{"formula": "monoclinic C1 O3 Tl2", "sg": "C2/m, #12", "xc": "r2SCAN+rVV10", "E_form [eV per atom]": -1.2, "experimental value": "formation enthalpy -699.6 kJ/mol, or -1.208 eV/atom (298.15 K)"}
{"formula": "hexagonal Au1 Mg1 Sn1", "sg": "P63mc, #186", "xc": "DFT (r2SCAN)", "E_form [eV per atom]": -0.3}
{"formula": "V5Ge2Si", "sg": "I4/mcm", "xc": "DFT (r2SCAN)", "E_form [eV per atom]": -0.5}
{"formula": "orthorhombic Hg2 Li1 Zn1", "sg": "Cmcm, #63", "xc": "DFT (r2SCAN)", "E_form [eV per atom]": -0.2}
{"formula": "SrIrB", "sg": "P-6m2", "xc": "DFT (r2SCAN)", "E_form [eV per atom]": -0.5}
{"formula": "hexagonal Pa3 Sb5 U1", "sg": "P63/mcm, #193", "xc": "DFT (PBE)", "E_form [eV per atom]": -0.5}
{"formula": "half-Heusler HfCoBi", "sg": "F-43m", "xc": "r2SCAN+rVV10", "E_form [eV per atom]": -0.3}
{"formula": "hexagonal Al1 C2 W1", "sg": "P-6m2, #187", "xc": "DFT (PBE)", "E_form [eV per atom]": 0.2}